Simulation summary

r²SCAN+rVV10 predicts that a film of cubic SrTiO3 (110) on rhombohedral AgInO2 (01-12) has a work of separation (WoS) of 1.23 J m⁻², a smallest cross-interface atomic separation of 1.85 angstrom and an interface dipole of 0.00 eV.

r²SCAN+rVV10 predicts that a film of cubic NaBr (100) on cubic LiI (100), lattice match 2 has a work of separation (WoS) of 0.173 J m⁻², a smallest cross-interface atomic separation of 2.65 angstrom and an interface dipole of -0.370 eV.

r²SCAN+rVV10 gives a film of hexagonal YCuO2 (10-10) on rhombohedral NaHoS2 (0001) a work of separation (WoS) of 0.380 J m⁻², a smallest cross-interface atomic separation of 2.23 angstrom and an interface dipole of 0.599 eV.

r²SCAN+rVV10 predicts that P6/mmm TaB2(0001) on P-3m1 TiTe2(0001) has a work of separation (WoS) of 1.79 J m⁻², a smallest cross-interface atomic separation of 2.75 angstrom and a work function of TaB2 minus that of TiTe2 of -0.117 eV.

r²SCAN+rVV10 gives a film of tetragonal MgF2 (110) on orthorhombic YCuS2 (100) a work of separation (WoS) of 1.15 J m⁻², a smallest cross-interface atomic separation of 2.32 angstrom and an interface dipole of -0.01 eV.

r²SCAN+rVV10 gives a film of orthorhombic Au2O3 (100) on hexagonal WSe2 (0001) a work of separation (WoS) of 0.462 J m⁻², a smallest cross-interface atomic separation of 2.88 angstrom and an interface dipole of 1.11 eV.

r²SCAN+rVV10 predicts that a film of tetragonal ZrO2 (001) on cubic NaCl (100) has a work of separation (WoS) of 0.247 J m⁻², a smallest cross-interface atomic separation of 2.64 angstrom and an interface dipole of 0.396 eV.

r²SCAN+rVV10 gives Mo (110) on top of Ti-ended 211 MAX-type Ti2AlN (0001) (remark: this method failed its lab check) an interfacial cleavage energy of 5.82 J m⁻², a W_adh (upper limit 2 × metal surface energy) of 5.82 J m⁻² and an equilibrium wetting angle θ_eq of 43 deg.

r²SCAN+rVV10 gives Rh(001) on La2O3(0001) (A-type sesquioxide structure) (remark: this method failed a lab check: a work of adhesion's change between two substrates) an interfacial cleavage energy of 1.63 J m⁻², a W_adh (upper limit 2 × metal surface energy) of 1.63 J m⁻² and an equilibrium wetting angle θ_eq of 118 deg.

r²SCAN+rVV10 gives I4/mmm K2HgO2(001) on Fd-3m Ge(100), fit 3 a work of separation (WoS) of 0.422 J m⁻², a smallest cross-interface atomic separation of 1.87 angstrom and an interface dipole of -2.70 eV.

r²SCAN+rVV10 gives a film of monoclinic NbSe3 (001) on orthorhombic TiSi (001), lattice match 3 a work of separation (WoS) of 1.38 J m⁻², a smallest cross-interface atomic separation of 2.32 angstrom and a work function of NbSe3 minus that of TiSi of 0.520 eV.

r²SCAN+rVV10 gives a film of cubic Sr3SnO (110) on hexagonal NbN (10-10) a work of separation (WoS) of 1.34 J m⁻², a smallest cross-interface atomic separation of 2.67 angstrom and a work function of Sr3SnO minus that of NbN of -3.71 eV.

r²SCAN+rVV10 gives a film of cubic LiF (100) on monoclinic Gd3BiO3 (100) a work of separation (WoS) of 0.504 J m⁻², a smallest cross-interface atomic separation of 1.86 angstrom and an interface dipole of -1.44 eV.

r²SCAN+rVV10 predicts that a film of cubic Gd2Sn2O7 (110) on cubic Si (110) has a work of separation (WoS) of 1.79 J m⁻², a smallest cross-interface atomic separation of 1.64 angstrom and an interface dipole of -0.73 eV.

r²SCAN+rVV10 predicts that a film of cubic ThTe (100) on orthorhombic SrBi2Ta2O9 (100) (remark: this method failed a lab check: work of separation) has a work of separation (WoS) of 5.13 J m⁻².

r²SCAN+rVV10 gives a film of orthorhombic Pb3O4 (100) on rhombohedral BaTiO3 (11-20) a work of separation (WoS) of 1.01 J m⁻², a smallest cross-interface atomic separation of 2.03 angstrom and an interface dipole of 0.13 eV.